Calculated properties

## orthorhombic Sc3CuC4 (space group Immm)
r2SCAN results
energy above the convex hull: 49 meV per atom
cohesive energy (E_coh): 6.24 eV/atom
N(E_F): 0.32 per eV per atom
bare electronic specific heat coefficient γ: 5.92 mJ/(mol K²)
density ρ: 4.46 g/cc

## orthorhombic Nb3Ru5 (space group Cmmm)
r2SCAN results
energy above the convex hull: 32 meV per atom
cohesive energy (E_coh): 6.61 eV/atom
N(E_F): 0.60 per eV per atom
bare electronic specific heat coefficient γ: 11.20 mJ/(mol K²)
density ρ: 10.7 g/cc

## hexagonal CaNi4C (space group P6/mmm)
r2SCAN results
energy above the convex hull: 20 meV per atom
cohesive energy (E_coh): 4.83 eV/atom
N(E_F): 0.60 per eV per atom
bare electronic specific heat coefficient γ: 8.46 mJ/(mol K²)
density ρ: 6.61 g/cc

## Ta2NiRh5 (space group Pbam)
r2SCAN results
energy above the convex hull: 6 meV per atom
cohesive energy (E_coh): 6.57 eV/atom
N(E_F): 0.64 per eV per atom
bare electronic specific heat coefficient γ: 12.00 mJ/(mol K²)
density ρ: 13.8 g/cc
formation energy with SOC: -0.597 eV/atom

## monoclinic Sr2Zn2Ga3 (space group C2/m)
r2SCAN results
energy above the convex hull: 118 meV per atom
cohesive energy (E_coh): 2.51 eV/atom
N(E_F): 0.48 per eV per atom
bare electronic specific heat coefficient γ: 7.91 mJ/(mol K²)
density ρ: 5.02 g/cc

## hexagonal LaAgHg (space group P-6m2)
r2SCAN results
energy above the convex hull: 0.0 meV per atom
cohesive energy (E_coh): 2.89 eV/atom
N(E_F): 0.48 per eV per atom
bare electronic specific heat coefficient γ: 3.42 mJ/(mol K²)
density ρ: 9.76 g/cc
formation energy with SOC: -0.517 eV/atom

## orthorhombic Zr4Ru3Pd (space group Pmmm)
r2SCAN results
energy above the convex hull: 49 meV per atom
cohesive energy (E_coh): 6.38 eV/atom
N(E_F): 0.63 per eV per atom
bare electronic specific heat coefficient γ: 11.92 mJ/(mol K²)
density ρ: 9.13 g/cc

## tetragonal ScMgPt5Si2 (space group P4/mmm)
r2SCAN results
energy above the convex hull: 76 meV per atom
cohesive energy (E_coh): 5.75 eV/atom
N(E_F): 0.42 per eV per atom
bare electronic specific heat coefficient γ: 9.00 mJ/(mol K²)
density ρ: 12.9 g/cc
formation energy with SOC: -0.897 eV/atom

## orthorhombic LaMgIrZn2 (space group Imm2)
r2SCAN results
energy above the convex hull: 54 meV per atom
cohesive energy (E_coh): 3.60 eV/atom
N(E_F): 0.43 per eV per atom
bare electronic specific heat coefficient γ: 5.05 mJ/(mol K²)
density ρ: 8.01 g/cc
formation energy with SOC: -0.442 eV/atom

## monoclinic PaNpZr2N4 (space group P2/m)
r2SCAN results
energy above the convex hull: 0.0 meV per atom
cohesive energy (E_coh): 7.00 eV/atom
N(E_F): 0.43 per eV per atom
bare electronic specific heat coefficient γ: 8.00 mJ/(mol K²)
density ρ: 10.89 g/cc
formation energy with SOC: -1.836 eV/atom

## orthorhombic Cr2RuIr5 (space group Amm2)
r2SCAN results
energy above the convex hull: 26 meV per atom
cohesive energy (E_coh): 6.30 eV/atom
N(E_F): 0.73 per eV per atom
bare electronic specific heat coefficient γ: 13.84 mJ/(mol K²)
density ρ: 17.78 g/cc
formation energy with SOC: -0.196 eV/atom

## CrZn15 (space group P-6m2)
r2SCAN results
energy above the convex hull: 22 meV per atom
cohesive energy (E_coh): 1.60 eV/atom
N(E_F): 0.22 per eV per atom
bare electronic specific heat coefficient γ: 8.3 mJ/(mol K²)
density ρ: 7.59 g/cc

## monoclinic Mg5Al2 (space group C2/m)
r2SCAN results
energy above the convex hull: 39 meV per atom
cohesive energy (E_coh): 2.22 eV/atom
N(E_F): 0.36 per eV per atom
bare electronic specific heat coefficient γ: 5.88 mJ/(mol K²)
density ρ: 2.04 g/cc

## orthorhombic Gd3Ru (space group Pnma)
r2SCAN results
energy above the convex hull: 0.0 meV per atom
cohesive energy (E_coh): 4.82 eV/atom
N(E_F): 0.78 per eV per atom
bare electronic specific heat coefficient γ: 7.32 mJ/(mol K²)
density ρ: 8.69 g/cc

## tetragonal Ni6CuAl (space group P4/mmm)
r2SCAN results
energy above the convex hull: 38 meV per atom
cohesive energy (E_coh): 4.60 eV/atom
N(E_F): 0.68 per eV per atom
bare electronic specific heat coefficient γ: 12.72 mJ/(mol K²)
density ρ: 8.47 g/cc

## rhombohedral LaNiCuGa (space group R3m)
r2SCAN results
energy above the convex hull: 42 meV per atom
cohesive energy (E_coh): 4.26 eV/atom
N(E_F): 0.66 per eV per atom
bare electronic specific heat coefficient γ: 6.28 mJ/(mol K²)
density ρ: 7.26 g/cc

## YV6Sn4 (space group R-3m)
r2SCAN results
energy above the convex hull: 35 meV per atom
cohesive energy (E_coh): 4.37 eV/atom
N(E_F): 0.42 per eV per atom
bare electronic specific heat coefficient γ: 10.8 mJ/(mol K²)
density ρ: 7.28 g/cc
formation energy with SOC: -0.260 eV/atom

## monoclinic HgCr5Se8 (space group C2/m)
r2SCAN results
energy above the convex hull: 40 meV per atom
cohesive energy (E_coh): 3.45 eV/atom
N(E_F): 0.29 per eV per atom
bare electronic specific heat coefficient γ: 9.5 mJ/(mol K²)
density ρ: 6.03 g/cc
formation energy with SOC: -0.725 eV/atom

## tetragonal Ni5Ir4 (space group I4/mmm)
r2SCAN results
energy above the convex hull: 34 meV per atom
cohesive energy (E_coh): 5.74 eV/atom
N(E_F): 1.08 per eV per atom
bare electronic specific heat coefficient γ: 22.86 mJ/(mol K²)
density ρ: 15.89 g/cc
formation energy with SOC: 0.004 eV/atom

## monoclinic Ho5Ir2 (space group C2/c)
r2SCAN results
remark: 4f levels left out
energy above the convex hull: 0.0 meV per atom
N(E_F): 0.85 per eV per atom
bare electronic specific heat coefficient γ: 14.07 mJ/(mol K²)
density ρ: 11.29 g/cc
formation energy with SOC: -0.774 eV/atom

## trigonal MnRhTiO6 (space group P-31c)
r²SCAN+U results
energy above the convex hull: 128 meV per atom
N(E_F): 0.16 per eV per atom
bare electronic specific heat coefficient γ: 3.33 mJ/(mol K²)
density ρ: 5.67 g/cc

## hexagonal Y3Zr2Sb3 (space group P6_3/mcm)
r²SCAN+rVV10 results
energy above the convex hull: 31 meV per atom
cohesive energy (E_coh): 5.22 eV/atom
N(E_F): 0.52 per eV per atom
bare electronic specific heat coefficient γ: 9.76 mJ/(mol K²)
density ρ: 6.76 g/cc
formation energy with SOC: -1.049 eV/atom

## rhombohedral Pd12Cu6Sn (space group R-3)
r2SCAN results
energy above the convex hull: 31 meV per atom
cohesive energy (E_coh): 4.15 eV/atom
N(E_F): 0.54 per eV per atom
bare electronic specific heat coefficient γ: 24.1 mJ/(mol K²)
density ρ: 10.95 g/cc
formation energy with SOC: -0.159 eV/atom

## trigonal Ba2Rh3 (space group P-3m1)
r²SCAN+rVV10 results
energy above the convex hull: 67 meV per atom
cohesive energy (E_coh): 4.50 eV/atom
N(E_F): 1.53 per eV per atom
bare electronic specific heat coefficient γ: 18.00 mJ/(mol K²)
density ρ: 6.21 g/cc